When S vacancy in Zn4BeS5 (space group I-4m2) (site 2c at 0 0.5 0.25) is calculated with r²SCAN with HSE06 band edges, the emission FWHM at room temperature for electron capture in charge state +2 is 0.52 eV.

We ran r²SCAN with HSE06 band edges on F substituting for O (FO) in zircon-type scandium arsenate and found that its emission FWHM at room temperature for hole capture in charge state -1 is 0.74 eV.

When F substituting for O (F_{O}) in YVO4 (yttrium orthovanadate) (space group Cmcm) (8f site, fractional coordinates 0, 0.26, 0.06) is calculated with r²SCAN with HSE06 band edges (remark: further charges may be stable), the emission FWHM at room temperature for hole capture in charge state 0 is 0.74 eV.

We ran r²SCAN with HSE06 band edges on vanadium substituting for Mg in MgCd2S3 (space group Imm2) and found that its emission FWHM at room temperature for hole capture in charge state 0 is 0.41 eV.

When Co substituting for Zn (CoZn) in wurtz-kesterite copper zinc silicon sulfide is calculated with r²SCAN with HSE06 band edges (remark: Its formation energy is below zero at every Fermi level, so either the crystal takes up this defect in bulk, or a competing phase that would limit it isn't listed), the emission FWHM at room temperature for hole capture in charge state -1 is 0.25 eV.

When As on O's site in monoclinic ZrO2 (space group P21/c) (site 4e at 0.43 0.17 0.66) is calculated with r²SCAN with HSE06 band edges (remark: further charges may be stable), the emission FWHM at room temperature for hole capture in charge state -1 is 0.61 eV.

We ran r²SCAN with HSE06 band edges on N substituting for S (NS) in Cd4OS3 (space group Pmn2_1) (on the 4b lattice site at 0.25, 0.33, 0.11) and found that its emission FWHM at room temperature for hole capture in charge state -1 is 0.32 eV.

We ran r²SCAN with HSE06 band edges on a vacancy on the S sublattice (VS) in KNbS2 (space group P6_3/mmc) and found that its emission FWHM at room temperature for hole capture in charge state -1 is 0.17 eV.

We ran DD-RSH-CAM on a P antisite on the Ga site (PGa) in GaAl3P4 (space group P-43m) and found that its emission FWHM at room temperature for hole capture in charge state +1 is 0.30 eV.

When Nb substituting for Ti (NbTi) in TiGe2O6 (space group C2/c) is calculated with r²SCAN with HSE06 band edges (remark: further charges may be stable), the emission FWHM at room temperature for hole capture in charge state 0 is 0.64 eV.

When C substituting for P (CP) in Sr3Ga2P4 (space group C2/c) (8f site, fractional coordinates 0.16, 0.08, 0.58) is calculated with r²SCAN with HSE06 band edges, the emission FWHM at room temperature for electron capture in charge state 0 is 0.34 eV.

When a vacancy on the Al sublattice (VAl) in GaAl2N3 (space group Cm) (at (0.39, 0, 0.28), Wyckoff 2a) is calculated with r²SCAN with HSE06 band edges, the emission FWHM at room temperature for electron capture in charge state -2 is 0.59 eV.